Task: estimate the LDA result for Mg4AsPN6 (Cm).
Answer: mh* (harmonic average over directions) 1.311 mₑ and E_mix (ref. Mg2PN3 and Mg2AsN3, both Cmc21) 7.163 meV per atom

Task: estimate the PBEsol result for orthorhombic tridymite (silica) (C222_1) (remark: doubtful).
Answer: mh* (harmonic average over directions) 2.409 mₑ

Q: What does PBEsol give for Pt3Cs2Te4 (Fmmm)?
A: The mh* (harmonic average over directions) is 0.494 mₑ, the Hill shear modulus is 7.08 GPa, the Hill Young's modulus EH is 18.83 GPa, the polycrystalline Poisson's ratio ν (Hill average) is 0.330 and the longitudinal wave velocity of the polycrystalline aggregate is 1.911 km/s.

Task: estimate the LDA result for CsKNaSb (P-3m1).
Answer: mh* (harmonic average over directions) 0.794 mₑ

Task: estimate the SOGGA result for Cs2K2ZnP2 (R-3m).
Answer: mh* (harmonic average over directions) 1.712 mₑ, Hill shear modulus 8.03 GPa, Hill Young's modulus EH 20.54 GPa, elastic modulus C11 27.52 GPa and elastic modulus C12 11.75 GPa

Task: estimate the r²SCAN result for B3 beryllium telluride (+1.6% biaxial strain in the (111) plane, other dimensions held).
Answer: mh* (harmonic average over directions) 0.301 mₑ, strain energy Es 5.337 meV per atom and half-trace of the in-plane stress tensor (compression negative) 2.276 GPa

Task: estimate the SCAN+rVV10 result for HfZnO3 (R-3) (remark: doubtful: the cell isn't fully relaxed).
Answer: mh* (harmonic average over directions) 1.566 mₑ

Task: estimate the TASK result for GaSnInF6 (P3).
Answer: mh* (harmonic average over directions) 2.554 mₑ

Task: estimate the PBEsol+D3(BJ) result for K2TeBr3Cl3 (Cm).
Answer: mh* (harmonic average over directions) 0.886 mₑ

Q: What does r²SCAN give for MgLi2SnS4 (P-42m) (remark: doubtful)?
A: The mh* (harmonic average over directions) is 0.794 mₑ.

Q: What does HISS give for Ba4FeCoO6 (C2/m) (remark: doubtful)?
A: The mh* (harmonic average over directions) is 1.080 mₑ.

Q: What does r²SCAN give for Bi4SrBaO12 (C2/m) (+1.6% biaxial strain in the (001) plane, other dimensions held) (remark: doubtful)?
A: The mh* (harmonic average over directions) is 4.329 mₑ.

Q: What does LDA give for Cu2SiSe3 (Cc)?
A: The mh* (harmonic average over directions) is 0.182 mₑ.

Task: estimate the PBEsol result for Y4N2S2Se (C2/m).
Answer: mh* (harmonic average over directions) 0.614 mₑ, Hill shear modulus 44.67 GPa, Hill Young's modulus EH 113.3 GPa, polycrystalline Poisson's ratio ν (Hill average) 0.268 and longitudinal wave velocity of the polycrystalline aggregate 5.542 km/s

Task: estimate the r²SCAN result for ScRb2Cl5 (P4/mmm) (remark: doubtful).
Answer: mh* (harmonic average over directions) 1.616 mₑ

Q: What does r²SCAN give for VY2PO8 (I-4m2)?
A: The mh* (harmonic average over directions) is 4.461 mₑ.

Q: What does PBEsol give for Ba3Ga2O6 (I4/mmm) (at 5 GPa)?
A: The mh* (harmonic average over directions) is 1.141 mₑ.

Task: estimate the HSEsol result for Ti4CdZnO10 (Amm2).
Answer: mh* (harmonic average over directions) 1.659 mₑ, maximum zone-centre vibrational frequency of the computational cell 1013 cm^-1 and E_mix (ref. ZnTi2O5 and CdTi2O5, both Cmcm) 8.375 meV per atom

Task: estimate the PBEsol result for layered perovskite Ta2SrK2O7.
Answer: mh* (harmonic average over directions) 1.849 mₑ

Task: estimate the r²SCAN result for Cd5ZnSe2Te4 (P3m1).
Answer: mh* (harmonic average over directions) 0.276 mₑ

Q: What does r²SCAN+D3(BJ)-ATM give for InBiLaS4Cl (Cm)?
A: The mh* (harmonic average over directions) is 1.207 mₑ.

Task: estimate the rev-vdW-DF2 result for HfMgF6 (C2/m) (remark: doubtful).
Answer: mh* (harmonic average over directions) 3.571 mₑ

Task: estimate the LDA result for AuLiBr2 (R-3m).
Answer: mh* (harmonic average over directions) 1.174 mₑ

Q: What does r²SCAN give for Cd2PbTe3 (P3m1) (remark: doubtful)?
A: The mh* (harmonic average over directions) is 0.890 mₑ.

Task: estimate the SCAN result for BTaO4 (F-43m) (remark: doubtful).
Answer: mh* (harmonic average over directions) 1.884 mₑ

Q: What does PBEsol give for M'-lutetium tantalate (-1.5% biaxial strain in the (010) plane)?
A: The mh* (harmonic average over directions) is 2.054 mₑ, the median energy of optical excitations is 8.558 eV, the strain energy Es is 6.423 meV per atom and the half-trace of the in-plane stress tensor (compression negative) is -5.642 GPa.

Task: estimate the r²SCAN result for ordered Cs0.8K0.2H (R-3m) (remark: doubtful).
Answer: mh* (harmonic average over directions) 0.786 mₑ

Q: What does LDA give for InTlNa2Br4 (P2/m)?
A: The mh* (harmonic average over directions) is 0.653 mₑ.

Q: What does MGGAC give for CsKLiAlH6 (F-43m)?
A: The mh* (harmonic average over directions) is 0.764 mₑ.

Task: estimate the PBEsol result for strontium scandate (Ama2).
Answer: mh* (harmonic average over directions) 4.996 mₑ

Task: estimate the PBEsol result for AlIn2N3 (P3m1) (+1% uniaxial strain along [0001]) (remark: doubtful: the gap is so narrow that the bands may be inverted).
Answer: mh* (harmonic average over directions) 0.191 mₑ

Experiment gives PbTe (Fm-3m) a hole mass of 0.2 m_e (overall value).
Task: estimate the WC result for PbTe (P63/mmc).
Answer: mh* (harmonic average over directions) 0.194 mₑ